Computed values

Ba₁₁Nb₆S₂₈ (P1, No. 1) by r2SCAN+rVV10 → energy above the convex hull 0.0 meV per atom, cohesive energy per atom 5.14 eV per atom, mass per unit volume 4.30 g/cm3
Na₂In₂SiS₆ (Cc, No. 9) by DFT (r2SCAN) → energy above the convex hull 0.0 meV per atom, cohesive energy per atom 3.70 eV per atom, mass per unit volume 2.96 g/cm3 [lab value: density = 3.065 g/cm³ (monoclinic, single crystal, calculated from cell, X-ray)]
Ag₂Al₂GeS₆ (C2/m, No. 12) by DFT (r2SCAN) → energy above the convex hull 98 meV per atom, cohesive energy per atom 3.81 eV per atom, mass per unit volume 3.98 g/cm3
SrEuCmNbO₆ (P1̄, No. 2) by DFT (r2SCAN) (remark: One compound that might be among its lowest competing phases, Eu5Cm11O24 (structure by analogy, space group P1, with 40 atoms in its primitive cell), went uncalculated, so the energy above the hull may be too low) → energy above the convex hull 10 meV per atom
Rb2K3CuAs2 (P63/mmc) by r2SCAN+rVV10 → energy above the convex hull 34 meV per atom, cohesive energy per atom 2.26 eV per atom, mass per unit volume 3.02 g/cm3
BaGeMoO₆ (P312, No. 149) by DFT (r2SCAN) → energy above the convex hull 130 meV per atom, cohesive energy per atom 5.49 eV per atom, mass per unit volume 5.12 g/cm3
TiBr4 (P21/c) by r2SCAN+rVV10 → energy above the convex hull 0.0 meV per atom, cohesive energy per atom 3.50 eV per atom, mass per unit volume 3.59 g/cm3 [lab value: density = 3.33 g/cm³ (monoclinic); TiBr4 (Pa-3): cohesive energy = 3.13 eV per atom (heats of formation)]
Cs2BaCaBr6 (Pmmn) by r2SCAN+rVV10 → energy above the convex hull 66 meV per atom, cohesive energy per atom 3.73 eV per atom, mass per unit volume 3.65 g/cm3
Cs₃ZnH₅ (I4/mcm, No. 140) by DFT (r2SCAN) → energy above the convex hull 0.0 meV per atom, cohesive energy per atom 2.01 eV per atom, mass per unit volume 3.75 g/cm3
InAlS₂ (C2/m, No. 12) by r2SCAN+rVV10 → energy above the convex hull 115 meV per atom, cohesive energy per atom 4.03 eV per atom, mass per unit volume 3.43 g/cm3
NiP₂O₆ (C2/c, No. 15) by r2SCAN+U → energy above the convex hull 0.0 meV per atom, mass per unit volume 3.60 g/cm3
Ca₂NpMoO₆ (P2₁/c, No. 14) by r2SCAN+U → energy above the convex hull 25 meV per atom, mass per unit volume 6.38 g/cm3, formation energy with SOC -3.103 eV per atom
Y7CoCl12 (R-3) by r2SCAN+rVV10 → energy above the convex hull 8 meV per atom, cohesive energy per atom 4.78 eV per atom, mass per unit volume 3.39 g/cm3
Na₃NiCo₃O₈ (R3̄m, No. 166) by r2SCAN+U → energy above the convex hull 0.0 meV per atom, mass per unit volume 4.87 g/cm3
HgWCl₆ (C2/m, No. 12) by r2SCAN+U+rVV10 → energy above the convex hull 93 meV per atom, mass per unit volume 4.72 g/cm3
LiBC₄N₄ (P4̄3m, No. 215) by DFT (r2SCAN) → energy above the convex hull 442 meV per atom, cohesive energy per atom 5.77 eV per atom, mass per unit volume 1.22 g/cm3 [lab value: density = 1.228 g/cm³ (cubic, calculated from X-ray cell)]